Within hybrid DFT (HSE06), Ba3(CO3)Cl4 (Pnma) is found to have a theoretical least direct gap of 6.51 eV and a theoretical band gap with spin-orbit coupling of 6.51 eV.